compound & space group & functional & result \\
\hline
Pd$_{2}$InGa & P4/mmm & HSE & unit cell volume 64.05 Å³; number of formula units Z 1 \\
K$_{2}$GeO$_{2}$F$_{2}$ & I4/mmm & r²SCAN+rVV10 & unit cell volume (Z = 2) 184.2 Å³ \\
Ni4Au3 & I4/mmm & PET-OMat-S (machine-learned potential) & unit cell volume 193.6 Å³; number of formula units Z 2 \\
Ca$_{3}$CdCr$_{8}$O$_{16}$ & Pm & r²SCAN+U & unit cell volume (28 atoms) 287.8 Å³ \\
HfZrN$_{2}$ & P$\bar{6}$m2 & GGA-PBE & unit cell volume 47.77 Å³; number of formula units Z 1 \\
Mg$_{3}$Pt$_{4}$Zn & Fmmm & MACE-MPA-0 (machine-learned potential) & unit cell volume (32 atoms) 495.7 Å³ \\
Si2CGe & P3m1 & optB86b-vdW & unit cell volume 177.8 Å³; number of atoms in the cell 12 \\
Ti$_{3}$Cr$_{2}$N$_{5}$ & C2/m & PET-OMat-S (machine-learned potential) & unit cell volume 185.4 Å³; number of atoms in the cell 20 \\
InAlAsSb & R3m & LAK & unit cell volume (hexagonal axes) 363.2 Å³; number of formula units Z 3 \\
KRhO$_{2}$ & P$\bar{3}$m1 & MACE-MPA-0 (machine-learned potential) & unit cell volume (4 atoms) 54.18 Å³; volume per atom 13.54 Å³ \\
Sr$_{2}$Ag$_{2}$SeTeF$_{2}$ & P4mm & PET-MAD-S 1.6 (machine-learned potential) & unit cell volume 172.5 Å³; number of formula units Z 1; volume per atom 21.56 Å³ \\
TlVCl$_{6}$ & C2/c & r²SCAN+rVV10 & unit cell volume 758.4 Å³; number of formula units Z 4; volume per atom 23.70 Å³ \\
ZnMnCr$_{2}$O$_{6}$ & R3 & r²SCAN+U & unit cell volume (hexagonal axes, Z = 3) 292.8 Å³ \\
HfAg3C & Pm-3m & GGA-PBEsol & unit cell volume 79.17 Å³; number of formula units Z 1 \\
Rb2CuSbSe4 & I-4 & HSE & unit cell volume (Z = 2) 516.5 Å³; volume per atom 32.28 Å³ \\
In$_{2}$Ga$_{2}$P$_{2}$SbAs & P1 & r²SCAN & unit cell volume (16 atoms) 410.1 Å³; volume per atom 25.63 Å³ \\